DFT results

La6P2Se3Te in C2/m, no. 12 was studied in r2SCAN+rVV10, where its hyperbolic bandwidth equals 0.00 eV and its average interband ε₂ between 800 and 2500 nm equals 8.5.
MoRh5Pt2 in Pbam was studied in DFT-r2SCAN, where its hyperbolic bandwidth equals 0.00 eV and its average interband ε₂ between 800 and 2500 nm equals 106.
CuLa8Si2 in C2/m, no. 12 was studied in DFT-r2SCAN, where its hyperbolic bandwidth equals 0.00 eV and its average interband ε₂ between 800 and 2500 nm equals 50.
CaIn3Rh4 in P4/mmm, no. 123 was studied in DFT-r2SCAN, where its hyperbolic bandwidth equals 0.00 eV and its average interband ε₂ between 800 and 2500 nm equals 27.
Sr2Au4Ga3Sb in P-4m2 was studied in DFT-r2SCAN, where its hyperbolic bandwidth equals 0.00 eV and its average interband ε₂ between 800 and 2500 nm equals 35.
HgNa2Pb in Cmcm, no. 63 was studied in DFT-r2SCAN, where its hyperbolic bandwidth equals 0.00 eV and its average interband ε₂ between 800 and 2500 nm equals 39.
GaRh5Sc4 in P4/mmm, no. 123 was studied in DFT-r2SCAN, where its hyperbolic bandwidth equals 0.00 eV and its average interband ε₂ between 800 and 2500 nm equals 49.
AlGe3Pd4Y2 in P-4m2, no. 115 was studied in DFT-r2SCAN, where its hyperbolic bandwidth equals 0.00 eV and its average interband ε₂ between 800 and 2500 nm equals 29.
Within DFT-r2SCAN, C2NOTi4 in P2/m, no. 10 is found to have a hyperbolic bandwidth of 0.00 eV and an average interband ε₂ between 800 and 2500 nm of 16.
Within DFT-r2SCAN, Nb5Rh4Cu in P4/mmm is found to have a hyperbolic bandwidth of 0.00 eV and an average interband ε₂ between 800 and 2500 nm of 41.
Within DFT-r2SCAN, Ga2Sn2Y in Cmcm, no. 63 is found to have a hyperbolic bandwidth of 0.00 eV and an average interband ε₂ between 800 and 2500 nm of 78.
Ca2Rh3PdAs4 in P-4m2 was studied in DFT-r2SCAN, where its hyperbolic bandwidth equals 0.00 eV and its average interband ε₂ between 800 and 2500 nm equals 35.
BaCu2Sr2 in P4/mbm, no. 127 was studied in DFT-r2SCAN, where its hyperbolic bandwidth equals 0.00 eV and its average interband ε₂ between 800 and 2500 nm equals 31.
Within DFT-r2SCAN, Co3NiY2 in R-3m, no. 166 is found to have a hyperbolic bandwidth of 0.00 eV and an average interband ε₂ between 800 and 2500 nm of 47.
Within DFT-r2SCAN, LaMgNiZn2 in Imm2 is found to have a hyperbolic bandwidth of 0.00 eV and an average interband ε₂ between 800 and 2500 nm of 41.
Within DFT-r2SCAN, AuGa8Pd2 in C2/m, no. 12 is found to have a hyperbolic bandwidth of 0.00 eV and an average interband ε₂ between 800 and 2500 nm of 58.
Within DFT-r2SCAN, AlAu2Sn2 in Cmc21, no. 36 is found to have a hyperbolic bandwidth of 0.00 eV and an average interband ε₂ between 800 and 2500 nm of 44.
HfZr7 in Immm, no. 71 was studied in DFT-r2SCAN, where its hyperbolic bandwidth equals 0.00 eV and its average interband ε₂ between 800 and 2500 nm equals 50.
Within DFT-r2SCAN, Hf5N4Zr in C2/m, no. 12 is found to have a hyperbolic bandwidth of 0.00 eV and an average interband ε₂ between 800 and 2500 nm of 30.
Ga10La2Zn in I4/mmm, no. 139 was studied in DFT-r2SCAN, where its hyperbolic bandwidth equals 0.00 eV and its average interband ε₂ between 800 and 2500 nm equals 47.
Within DFT-r2SCAN, ZrTa5C6 in C2/m is found to have a hyperbolic bandwidth of 0.00 eV and an average interband ε₂ between 800 and 2500 nm of 15.
Within DFT-r2SCAN, AuCa2Pt4Si3 in P-4m2, no. 115 is found to have a hyperbolic bandwidth of 0.00 eV and an average interband ε₂ between 800 and 2500 nm of 33.
Within DFT-r2SCAN, CGa2Ru2Sr in P4/mmm, no. 123 is found to have a hyperbolic bandwidth of 0.00 eV and an average interband ε₂ between 800 and 2500 nm of 28.
Within DFT-r2SCAN, Rh9Ir2Cu in P4/mmm is found to have a hyperbolic bandwidth of 0.00 eV and an average interband ε₂ between 800 and 2500 nm of 112.
AgBaIn2Sn in I4mm, no. 107 was studied in DFT-r2SCAN, where its hyperbolic bandwidth equals 0.41 eV and its average interband ε₂ between 800 and 2500 nm equals 23.
Within DFT-r2SCAN, Al2Co9V in P4/mmm, no. 123 is found to have a hyperbolic bandwidth of 0.00 eV and an average interband ε₂ between 800 and 2500 nm of 54.
GaGe3La2 in Pmm2, no. 25 was studied in DFT-r2SCAN, where its hyperbolic bandwidth equals 0.00 eV and its average interband ε₂ between 800 and 2500 nm equals 47.
SeTe in I4/mmm, no. 139 was studied in r2SCAN+rVV10, where its hyperbolic bandwidth equals 0.78 eV and its average interband ε₂ between 800 and 2500 nm equals 37.
Within DFT-r2SCAN, AgAl2SrZn in Imm2, no. 44 is found to have a hyperbolic bandwidth of 0.00 eV and an average interband ε₂ between 800 and 2500 nm of 26.
Within DFT-r2SCAN, La2Pt3RhZn4 in P-4m2, no. 115 is found to have a hyperbolic bandwidth of 0.00 eV and an average interband ε₂ between 800 and 2500 nm of 36.
Within DFT-r2SCAN, IrSc4Zn3 in P4/mmm, no. 123 is found to have a hyperbolic bandwidth of 0.00 eV and an average interband ε₂ between 800 and 2500 nm of 14.
IrRh2 in Immm, no. 71 was studied in DFT-r2SCAN, where its hyperbolic bandwidth equals 0.00 eV and its average interband ε₂ between 800 and 2500 nm equals 79.